Task: estimate the r²SCAN result for tetragonal Nb$_4$Cu$_3$Hg$_2$ (I4/mmm).
Answer: magnetic moment 0.00 μB per formula unit

Q: What does r²SCAN give for Sn2GeSi (P63mc)?
A: The magnetic moment is 0.00 μB per formula unit.

Q: What does r²SCAN give for orthorhombic SrPtCd$_2$ (Cmcm)?
A: The net moment is 0.00 μB/formula unit.

Q: What does LDA give for half-Heusler ErNiSb (F$\bar{4}$3m) (remark: other calculations of this phase find no net moment)?
A: The total spin moment per formula unit is 2.79 μB.

Q: What does GGA-PBEsol give for orthorhombic Co$_5$Pt$_6$Cu (Cmmm)?
A: The magnetic moment is 11.54 μB per formula unit.

Task: estimate the GGA-PBEsol result for tetragonal Y$_2$MnPt$_4$As$_3$ (P$\bar{4}$m2) (remark: another spin order may be lower).
Answer: magnetic moment 4.21 μB/formula unit

Task: estimate the r²SCAN result for perovskite SrUO$_3$.
Answer: total magnetic moment per formula unit 2.0 μB

Task: estimate the r²SCAN result for orthorhombic LaFeO$_3$ (Imma) (remark: other calculations of this phase find no net moment).
Answer: total spin moment 4.92 μB/formula unit

Task: estimate the r2SCAN+rVV10 result for ZnInAlSe4 (I-4).
Answer: total magnetic moment 0.00 μB/formula unit

Q: What does r²SCAN give for perovskite TlMnF$_3$?
A: The total spin moment is 0.00 μB/formula unit.

Task: estimate the r²SCAN result for NaRaI3 (Pnma).
Answer: net magnetic moment 0.00 μB per formula unit

Q: What does M06-SX give for orthorhombic VTe$_5$ (Cmcm) (remark: doubtful: the k-mesh, or the interpolation on it, may be too coarse; other calculations of this phase find no net moment)?
A: The total spin moment is 0.78 μB/formula unit.

Task: estimate the PBEsol+SOC result for SmOsGe3 (I4mm) (remark: another spin order may be lower).
Answer: net magnetic moment 5.55 μB per formula unit

Q: What does r²SCAN give for CrAg3 (I4/mmm) (remark: another spin order may be lower)?
A: The net moment is 4.48 μB/formula unit.

Task: estimate the rev-vdW-DF2 result for trigonal VHf$_2$Pt$_2$S$_{10}$ (P$\bar{3}$m1) (remark: another spin order may be lower).
Answer: total spin moment 1.04 μB/formula unit

Q: What does r²SCAN give for orthorhombic Ca$_2$MnCrN$_4$ (Pmmn)?
A: The magnetic moment is 0.00 μB/formula unit.

Q: What does r²SCAN give for monoclinic Ga$_2$RuO$_6$ (C2/m) (remark: the magnetic order is undecided)?
A: The net moment is 0.00 μB per formula unit.

Task: estimate the optB88-vdW+U result for VInSbF6 (P3).
Answer: net magnetic moment 3.00 μB/formula unit

Task: estimate the r2SCAN+rVV10 result for tetragonal Ag$_2$MgSnTe$_4$ (I$\bar{4}$2m).
Answer: net magnetic moment 0.00 μB/formula unit

Q: What does r2SCAN+rVV10 give for orthorhombic YSc$_2$Te (Cmcm)?
A: The total magnetic moment is 0.93 μB per formula unit.

Q: What does GGA-PBEsol give for tetragonal Hf$_2$CrRh (P4/mmm)?
A: The net magnetic moment per formula unit is 0.82 μB.

Task: estimate the r2SCAN+U result for Co3Al3Cr2O12 (R3).
Answer: net magnetic moment 6.0 μB per formula unit

Task: estimate the r²SCAN result for trigonal Ti$_8$Si (P$\bar{3}$m1).
Answer: magnetic moment 0.00 μB/formula unit

Task: estimate the GGA-PBEsol result for Mg5Au4Bi (P4/mmm).
Answer: magnetic moment 0.00 μB/formula unit